- Cs2BaPb2Te4 [C2/m]: PET-OMat-S (machine-learned potential) volume of the unit cell (18 atoms) 836.8 Å³, volume per atom 46.49 Å³
- W2Mo [I4/mmm]: PBEsol unit cell volume (Z = 2) 93.62 Å³